KHgTlTe [F4̄3m, cubic] by r²SCAN + SOC → spin-orbit-induced spin splitting in the valence band 310 meV, spin-orbit-induced spin splitting in the conduction band 460 meV
Pt(NH₃)₂(OH)Cl·H₂O [P2₁/c, monoclinic] by r²SCAN + SOC → spin-orbit-induced spin splitting in the valence band 0.00 meV, valence-band spin-splitting coefficient α 0.00 eV Å, spin-orbit-induced spin splitting in the conduction band 0.00 meV, conduction-band spin-splitting coefficient α 0.00 eV Å
CsRb₃Ag₂Sb₂ [Pm, monoclinic] by r²SCAN + SOC → spin-orbit-induced spin splitting in the valence band 5 meV, spin-orbit-induced spin splitting in the conduction band 0.00 meV, conduction-band spin-splitting coefficient α 0.11 eV Å
C3Se2Cl4 [P21/m] by r²SCAN + SOC → spin-orbit-induced spin splitting in the valence band 0.00 meV, valence-band spin-splitting coefficient α 0.00 eV Å, spin-orbit-induced spin splitting in the conduction band 0.00 meV, conduction-band spin-splitting coefficient α 0.00 eV Å
C₄H₇NO₆P₂S₂ [P1̄, triclinic] by r²SCAN + SOC → spin-orbit-induced spin splitting in the valence band 0.00 meV, valence-band spin-splitting coefficient α 0.00 eV Å, spin-orbit-induced spin splitting in the conduction band 0.00 meV, conduction-band spin-splitting coefficient α 0.00 eV Å
Ag₄ClF₃ [Pmmn, orthorhombic] by r²SCAN + SOC → spin-orbit-induced spin splitting in the valence band 0.00 meV, valence-band spin-splitting coefficient α 0.00 eV Å, spin-orbit-induced spin splitting in the conduction band 0.00 meV, conduction-band spin-splitting coefficient α 0.00 eV Å
Pb₅SeS₄ [C2/m, monoclinic] by r²SCAN + SOC → spin-orbit-induced spin splitting in the valence band 0.00 meV, valence-band spin-splitting coefficient α 0.00 eV Å, spin-orbit-induced spin splitting in the conduction band 0.00 meV, conduction-band spin-splitting coefficient α 0.00 eV Å
AuAlTe2 [Cc] by r²SCAN + SOC → spin-orbit-induced spin splitting in the valence band 8 meV, valence-band spin-splitting coefficient α 0.20 eV Å, spin-orbit-induced spin splitting in the conduction band 0.00 meV, conduction-band spin-splitting coefficient α 0.11 eV Å